Calculated properties

With r²SCAN+U, we obtain for SrGdCrO4 (space group C2/m) a cell volume V of 359.0 Å³ and a number of atoms in the cell of 28.
Calculations on C14H10N4O4 (space group P-1) with HSE06+D3(BJ) yield a cell volume V (Z = 1) of 337.6 Å³ and a volume per atom of 10.55 Å³.
With r2SCAN, we obtain for SmMnAlGe (space group Cmcm) a cell volume V of 321.8 Å³ and a number of atoms in the cell of 16.
Calculations on HfTiTa2Si8 (space group Pm) with PBE yield a cell volume V (12 atoms) of 182.6 Å³.
With r²SCAN+U, we obtain for Ba2Sr2La2Cu6O13 (space group Fmm2) a cell volume V (100 atoms) of 1431 Å³.
Calculations on CsInI3 (space group Pm-3m) with r²SCAN+rVV10 yield a cell volume V (Z = 1) of 220.2 Å³.
Calculations on Mn3AuN (space group P-4m2) with HSE12s yield a cell volume V of 73.08 Å³, a number of atoms in the cell of 5 and a volume per atom of 14.62 Å³.
With r2SCAN, we obtain for Sr3Nb2CS4 (space group Cmmm) a cell volume V (Z = 4) of 999.2 Å³.
Calculations on Cs3Rb2AuBi2 (space group R-3m) with PBEsol yield a cell volume V (hexagonal axes, 24 atoms) of 1044 Å³ and a volume per atom of 43.51 Å³.
With r²SCAN+rVV10, we obtain for CdGaCl3 (space group Pnma) a cell volume V (20 atoms) of 497.4 Å³.
With r2SCAN, we obtain for Ca2SiS4 (space group P21/m) a cell volume V of 312.4 Å³ and a number of formula units Z of 2.
Calculations on Sr3CaAg2Sb2 (space group P-4m2) with HSE06 yield a cell volume V of 244.0 Å³ and a number of formula units Z of 1.
With PBEsol, we obtain for ScBiO4 (space group P2/c) a cell volume V of 150.9 Å³ and a number of formula units Z of 2.
Calculations on Li3Rh6SiGe2 (space group Immm) with HSE06 yield a cell volume V of 292.2 Å³ and a number of atoms in the cell of 24.
Calculations on Hf2ZrN (space group C2/m) with PET-MAD-S 1.6 (machine-learned potential) yield a cell volume V (8 atoms) of 140.3 Å³.
With r²SCAN+rVV10, we obtain for Zn3TeSe2O4 (space group P21) a cell volume V (Z = 8) of 1358 Å³.